First-principles data

Q: What does SevenNet-0 (machine-learned potential) give for hcp Cu?
A: The unit-cell volume is 23.60 Å³, the number of atoms in the cell is 2 and the volume per atom is 11.80 Å³.

Q: What does PET-OMat-S (machine-learned potential) give for In4P3As in Cm, #8?
A: The cell volume is 435.4 Å³ and the number of atoms in the cell is 16.

Task: estimate the GFN1-xTB (tight binding) result for In3AlP3As in P3m1, #156.
Answer: unit-cell volume 202.7 Å³, number of formula units Z 1 and volume per atom 25.34 Å³

Task: estimate the GGA-PBE result for Ag2Bi6Te5S5 in Pm, #6.
Answer: unit cell volume (18 atoms) 545.8 Å³ and volume per atom 30.32 Å³

Q: What does GGA-PBEsol give for ZnFe2CrO6 in R3, #146?
A: The volume of the unit cell (hexagonal axes) is 284.9 Å³, the number of formula units Z is 3 and the volume per atom is 9.496 Å³.

Q: What does r²SCAN give for In6GaAs7 in R3, #146?
A: The cell volume (hexagonal axes, 42 atoms) is 1159 Å³.

Q: What does PET-OMat-S (machine-learned potential) give for InAl2P3 in I-4m2?
A: The unit cell volume (Z = 2) is 270.6 Å³ and the volume per atom is 22.55 Å³.

Task: estimate the MACE-MPA-0+D3(BJ) (machine-learned potential) result for ScInO3 in Pna21, #33.
Answer: unit cell volume 239.2 Å³ and number of atoms in the cell 20

Q: What does r²SCAN give for Ti4Co3IrGe4 in Pm, #6?
A: The unit-cell volume (12 atoms) is 168.0 Å³ and the volume per atom is 14.00 Å³.

Task: estimate the r²SCAN result for La2Mo3O12 in P-421m, #113.
Answer: cell volume (34 atoms) 645.7 Å³ and volume per atom 18.99 Å³

Q: What does HSE06+D3(BJ) give for Eu2CuZn in R3m, #160?
A: The unit cell volume (hexagonal axes) is 344.5 Å³ and the number of formula units Z is 3.

Q: What does r²SCAN give for Pa3SiN6 in Cmc21, #36?
A: The volume of the conventional unit cell (Z = 4) is 544.8 Å³.